GW (G₀W₀@PBE) run on villiaumite (sodium fluoride) finished: computed band-gap energy = 10.64 eV; vs experiment: band gap 11.5 eV